KGa$_{2}$Mo$_{6}$N$_{9}$ (P$\bar{6}$)
functional: r²SCAN, harmonic, at constant volume
r²SCAN-calculated harmonic lattice heat capacity C$_{v}$ at 298 K: 326 J/(mol K)

Ta$_{3}$AlC$_{2}$ MAX phase
functional: r²SCAN, harmonic, at constant volume
r²SCAN-calculated harmonic lattice heat capacity C$_{v}$ at 298 K: 116.4 J/(mol K)

WMo6Re2C9 (P-62m)
functional: r²SCAN, harmonic, at constant volume
r²SCAN-calculated harmonic lattice heat capacity C$_{v}$ at 298 K: 310 J/(mol K)

indium vanadate (InVO$_{4}$) (P2$_{1}$)
functional: r²SCAN, harmonic, at constant volume
r²SCAN-calculated harmonic lattice heat capacity C$_{v}$ at 298 K: 110.4 J/(mol K)

Sc$_{6}$TeO$_{12}$ (R$\bar{3}$)
functional: r²SCAN, harmonic, at constant volume
r²SCAN-calculated harmonic lattice heat capacity C$_{v}$ at 298 K: 352 J/(mol K)

alpha-aluminum oxide (Al2O3)
functional: r²SCAN, harmonic, at constant volume
r²SCAN-calculated harmonic lattice heat capacity C$_{v}$ at 298 K: 78.5 J/(mol K)
measured: heat capacity = 79.04 J/(mol K) (α, corundum, 298 K)

PdAl$_{2}$ (Fm$\bar{3}$m)
functional: r²SCAN, harmonic, at constant volume
r²SCAN-calculated harmonic lattice heat capacity C$_{v}$ at 298 K: 68.4 J/(mol K)

NaCl-type manganese mononitride (MnN)
functional: r²SCAN, harmonic, at constant volume
r²SCAN-calculated harmonic lattice heat capacity C$_{v}$ at 298 K: 40.4 J/(mol K)